DFT results

Mo3Cr3Sn2 [R32] / GGA-PBEsol / unit cell volume (hexagonal axes, 24 atoms): 355.2 Å³
Al₃AsGaN₃ [P3m1, No. 156] / r²SCAN / unit cell volume (8 atoms): 105.3 Å³